First-principles data

formula & space group & system & functional & change of net moment [μB] \\
\hline
Y₂Co(SO₄)₂(TeO₃)₂ & P1̄ & neutral vacancy on the cobalt sublattice (V_Co), Co-rich & r2SCAN+U & -5 \\
Sr₂CoTeO₆ & P2₁/c & neutral vacancy on the cobalt sublattice (V_Co), Co-rich & r2SCAN+U & 5 \\